Calculated properties

With r²SCAN+rVV10 with HSE06 band edges, we obtain for a film of rhombohedral Bi (0001) on monoclinic Zn2V2O7 (110) (remark: this method failed a lab check: a barrier's change between two metals on one substrate) an n-SBH of 0.398 eV and a p-SBH of 3.05 eV.

With r²SCAN+rVV10, we obtain for K2AuH in Cmcm, orthorhombic an average QTAIM atomic volume of K of 23.9 Å^3, an average QTAIM atomic volume of Au of 38.6 Å^3 and an average QTAIM atomic volume of H of 25.6 Å^3.

With DFT-r2SCAN, we obtain for KNO2 in Cm, monoclinic (remark: signs depend on the cell's orientation) a r42^el of -0.55 pm/V, a r21^el of -0.50 pm/V, a r62^el of -0.62 pm/V, a r11^el of -0.05 pm/V, a r13^el of 0.43 pm/V and a r23^el of -0.46 pm/V.

Calculations on Cs2PoCl6 in Fm-3m, cubic with r²SCAN+rVV10 yield an electric field gradient Vzz at Cs of 0.00 ×10²¹ V/m², an electric field gradient Vzz at Po of 0.00 ×10²¹ V/m², an electric field gradient Vzz at Cl of 13.7 ×10²¹ V/m², a η of the EFG at Cl of 0.00, a Cl quadrupolar coupling constant CQ (absolute value) of 27.1 MHz and a Cl NQR frequency ν_NQR (highest line) of 13.5 MHz.

With rev-vdW-DF2, we obtain for CaCdGe in P-62m, hexagonal a formation enthalpy of -0.55 eV per atom.

Calculations on V5Zn in Cmmm, orthorhombic with r²SCAN+SOC yield a MCA constant of 0.061 MJ/m³ and a magnetic anisotropy energy (MAE) of 0.010 meV per magnetic atom.

With r²SCAN shifted to the HSE06 gap, we obtain for Ca2MnGaS5 in Cmc21 a na(589 nm) of 1.89, a RI at 589 nm (along b) of 2.50 and an index of refraction for c-polarized light (589 nm) of 2.27.

With DFT-r2SCAN, we obtain for Sr8Ca2Mg in C2/m, monoclinic an electric field gradient Vzz at Ca of 0.11 ×10²¹ V/m², a η of the EFG at Ca of 0.48, a Ca quadrupolar coupling constant CQ (absolute value) of 0.105 MHz, a Ca NQR frequency ν_NQR (highest line) of 0.022 MHz, an electric field gradient Vzz at Mg of -0.42 ×10²¹ V/m² and a η of the EFG at Mg of 0.59.